Calculated properties

Formula	Space group	Functional	Pt 5d electron count per atom (filled states)	Occupied Pt 5d band center relative to the Fermi level [eV]	Au 5d electron count per atom (filled states)	Occupied Au 5d band center relative to the Fermi level [eV]	Bi 6s electron count per atom (filled states)	Occupied Bi 6s band center relative to the Fermi level [eV]
Pt7AuBi2Sb2	I4/mmm	r2SCAN	9.1	-3.24	9.6	-4.34	1.9	-11.05